[r²SCAN+rVV10] AgAu3S2 in R-3m: electric field gradient V_zz at Ag = -15.2 ×10²¹ V/m², η of the EFG at Ag = 0.00, electric field gradient V_zz at S = 1.87 ×10²¹ V/m², η of the EFG at S = 0.00, magnitude of C_Q(S) = 3.13 MHz, highest ν_NQR(S) = 1.57 MHz
[r2SCAN] Al2TeSSe in Cc, no. 9: formation energy from the elements = -0.91 eV atom⁻¹
[HSE06] KYGeS4 in P21, no. 4: ion-clamped dielectric constant = 4.39, refractive index = 2.10, birefringence δ = 0.269, sub-bandgap reflectance = 0.125, optical polarizability = 22.0 Å³ per formula unit
[r2SCAN] hafnium oxysulfate in Pnma, no. 62: E_coh with spin-orbit coupling = 5.73 eV atom⁻¹
[r²SCAN+rVV10] C22H30N4O6 in P-1: C45 = -0.9 GPa, C46 = -3.0 GPa, C56 = 1.8 GPa
[r2SCAN] Zn-on-Al or Zn-on-Ga substitutional defect at the interface of Al0.5Ga0.5As on (001) GaAs, 0.78 × 10¹⁴ atoms per square centimeter: energy of segregation to the interface from within GaAs = 0.03 eV, energy of segregation to the interface from within Al0.5Ga0.5As = -0.12 eV
[r2SCAN] C12H14CaN4O8 in C2/c, no. 15: r²SCAN energy gap without spin-orbit interaction = 3.74 eV
[r²SCAN+rVV10] Bi3SbTe6 in R-3m, no. 166: average linear thermal expansivity at T = 300 K = 14.0 ppm/°C, average linear thermal expansion coefficient between 300 and 1000 K = 14.2 ppm/°C, mode-averaged Grüneisen parameter ⟨γ⟩ at T = 300 K = 0.97, thermal pressure coefficient at 300 K = 1.1 MPa/K, zero-point volume expansion = 0.24 % of volume, mean atomic volume V_at (T = 300 K) = 34.96 A^3/atom